crystal, space group, functional, reflectivity at 450 nm [%], reflectivity at 550 nm [%], reflectivity at 633 nm [%], reflectivity at 650 nm [%]
tetragonal ordered LaCu₂Sn₀.₅Ge₁.₅, "P4̄m2, No. 115", r2SCAN, 49, 51, 52, 52